Computed values

According to PBEsol+DMFT, Ag5NiSn2 (R3m) (lattice parameters set to Cu5NiSn2 values) has a Sommerfeld constant of 4.808 mJ/(mol K²).
According to PBEsol+DMFT, the β-chromium heminitride (10-10) surface (Cr2N) (P-31m) (thickness t = 4.1 Å) has a Sommerfeld constant of 20.274 mJ/(mol K²).